Calculated properties

r2SCAN+rVV10 gives amorphous Zr0.39Hf0.35Al0.26O1.87 (remark: a learned potential made the glass) a mass density of 6.555 g/cm^3, a Young's modulus E of 147.267 GPa, a ⟨CN_cation⟩ of 6.043, an average bond length of 2.058 Å and an energy of formation ΔEf of -3.576 eV per atom. Experiment gives AlSb (cubic, F-43m) a density of 4.26 g/cm³ (298 K). Experiment gives AlSb (zincblende, F-43m) a cohesive energy of 694 kJ/mol (298 K, atomization enthalpy from thermochemical data). r2SCAN+rVV10 predicts that wurtzite AlSb (P63mc) has a ρ of 4.23 g/cm^3, a decomposition energy ΔEd (compound minus competing phases) of 7 meV atom⁻¹ and an E_coh of 3.50 eV per atom. DFT (r2SCAN) predicts that amorphous Ni50B33W17 (remark: a learned potential made the glass) has a mass density of 10.8 g/cm^3. DFT (r2SCAN) predicts that Zr5Fe4Rh (P4/mmm) has a ρ of 7.71 g/cm^3.